| Formula | Space group | Method | Result |
|---|---|---|---|
| In2SnGeBr6 | P4mm | r²SCAN+rVV10 | mean Bader charge (In) 0.77 e; mean Bader charge (Sn) 1.19 e; mean Bader charge (Ge) 0.98 e; mean Bader charge (Br) -0.62 e |
| Y4MnS7 | Cm | r2SCAN meta-GGA | mean Bader charge (Y) 2.03 e; mean Bader charge (Mn) 1.31 e; mean Bader charge (S) -1.35 e |
| Mg3NiPt2In3 | P-62m | r2SCAN meta-GGA | mean Bader charge (Mg) 1.60 e; mean Bader charge (Ni) -0.94 e; mean Bader charge (Pt) -1.96 e; mean Bader charge (In) 0.02 e |
| CsAlSiO4 | Pna21 | r2SCAN meta-GGA | mean Bader charge (Cs) 0.89 e; mean Bader charge (Al) 2.58 e; mean Bader charge (Si) 3.34 e; mean Bader charge (O) -1.70 e |
| MgNiAs | R-3m | r2SCAN meta-GGA | mean Bader charge (Mg) 1.64 e; mean Bader charge (Ni) -0.32 e; mean Bader charge (As) -1.32 e |
| YAgSi2 | Cmcm | r2SCAN meta-GGA | mean Bader charge (Y) 1.66 e; mean Bader charge (Ag) -0.33 e; mean Bader charge (Si) -0.66 e |
| Ba8As3NI4 | R-3m | r²SCAN+rVV10 | mean Bader charge (Ba) 1.34 e; mean Bader charge (As) -1.84 e; mean Bader charge (N) -1.91 e; mean Bader charge (I) -0.82 e |
| Pb2Hg4O(NO3)6 | Fd-3m | r2SCAN meta-GGA | mean Bader charge (Pb) 1.57 e; mean Bader charge (Hg) 0.67 e; mean Bader charge (N) 0.87 e; mean Bader charge (O) -0.58 e |
| V4AuGeC2 | P-6m2 | r2SCAN meta-GGA | mean Bader charge (V) 1.31 e; mean Bader charge (Au) -0.86 e; mean Bader charge (Ge) -0.78 e; mean Bader charge (C) -1.81 e |